LuSbTe [I4/mmm] by CAM-B3LYP+SOC => cell volume V (12 atoms) 332.9 Å³
IMoP [P-6m2] by rev-vdW-DF2 => cell volume V 146.5 Å³, number of formula units Z 2
AlMnNi2 [Fm-3m] by PET-OMat-S (machine-learned potential) => cell volume V (Z = 4) 192.7 Å³, volume per atom 12.04 Å³
TaTe3 [Cmcm] by r2SCAN+D4 => cell volume V (Z = 4) 434.7 Å³, volume per atom 27.17 Å³
LiO2P [P3m1] by DFT (LDA) => cell volume V 46.30 Å³, number of formula units Z 1, volume per atom 11.57 Å³
C18H14N2O6 [P-1] by r2SCAN+rVV10 => cell volume V 748.0 Å³, number of formula units Z 2
HgLu2O4 [P-3m1] by DFT (r2SCAN) => cell volume V (7 atoms) 104.9 Å³
CdLi2S2Se2Si [Fmm2] by DFT (PBEsol) => cell volume V 700.4 Å³, number of atoms in the cell 32, volume per atom 21.89 Å³
bismuth manganite [P2_1/c] by r2SCAN+U => cell volume V (Z = 8) 493.6 Å³
Ar2F6INa [Fm-3m] by DFT (r2SCAN) => cell volume V 702.8 Å³, number of formula units Z 4
Ag3Hg2 [C2/m] by DFT (PBEsol) => cell volume V 182.9 Å³, number of atoms in the cell 10
Bi2GaHf3Zr3 [P-62m] by MACE-MPA-0 (machine-learned potential) => cell volume V (9 atoms) 200.9 Å³
SrInAlF6 [P312] by PET-MAD-S 1.6 (machine-learned potential) => cell volume V 159.1 Å³, number of formula units Z 1
AlFeLa2O6 [P4/mmm] by SevenNet-0 (machine-learned potential) => cell volume V (Z = 1) 116.9 Å³, volume per atom 11.69 Å³
tetragonal yttrium dicarbide [I4/mmm] by DFT (PBEsol) => cell volume V (6 atoms) 80.78 Å³
SiSn [Pmm2] by GFN1-xTB (tight binding) => cell volume V (8 atoms) 211.6 Å³
Ga2La [P6/mmm] by DFT (PBEsol) => cell volume V (Z = 1) 69.27 Å³
B2 AuZn by DFT (PBE) => cell volume V (2 atoms) 32.32 Å³
orthorhombic NiGe [Pnma] by DFT (r2SCAN) => cell volume V (8 atoms) 106.3 Å³, volume per atom 13.29 Å³
BiNbO4 [Pnna] by DFT (PBEsol) => cell volume V (Z = 4) 331.4 Å³
AgLi3 [Fm-3m] by SevenNet-l3i5 (machine-learned potential) => cell volume V 271.2 Å³, number of formula units Z 4
Cu4S4Zr [I-42m] by DFT (r2SCAN) => cell volume V 333.4 Å³, number of formula units Z 2
Pd3S4Y [Pm-3n] by DFT (r2SCAN) => cell volume V (16 atoms) 297.0 Å³
NiAs-type magnesium telluride by DFT (PBE) => cell volume V 106.7 Å³, number of atoms in the cell 4
silver(II) fluoride [P2_1/c] by PBE+D3(BJ) => cell volume V 92.07 Å³, number of atoms in the cell 6
Pd4Ag5 [I4/mmm] by DFT (PBEsol) => cell volume V (Z = 2) 281.1 Å³
Co2LaZn [R-3m] by DFT (r2SCAN) => cell volume V (hexagonal axes) 230.2 Å³, number of atoms in the cell 12
B2Ru3Y [P6/mmm] by DFT (r2SCAN) => cell volume V (6 atoms) 78.42 Å³
Ca2HfNiO6 [P2_1/c] by DFT (r2SCAN) => cell volume V (Z = 2) 224.8 Å³, volume per atom 11.24 Å³
bismuth vanadate [P-4m2] by DFT (PBE) => cell volume V 74.20 Å³, number of atoms in the cell 6
ikunolite (Bi4S3) by r2SCAN+D4 => cell volume V (hexagonal axes) 606.3 Å³, number of formula units Z 3, volume per atom 28.87 Å³
Br2N2TiZr [P2/c] by r2SCAN+rVV10 => cell volume V 238.7 Å³, number of formula units Z 2